DFT results

We ran r²SCAN on Ag2PbMo2O8 (No. 166) and found that its density is 6.272 g/cm³, its mean distance to the nearest neighbour is 1.907 Å, its lattice constant a is 6.007 Å, its lattice constant c is 18.88 Å and its mean distance from the Ag site to its 4 nearest neighbours is 2.415 Å. We ran r²SCAN on K3CuAg2C6 (No. 12) and found that its density is 2.774 g/cm³, its mean distance to the nearest neighbour is 1.873 Å, its lattice constant a is 11.96 Å, its lattice constant b is 6.016 Å, its lattice constant c is 7.929 Å and its β of the conventional cell is 100.4 °.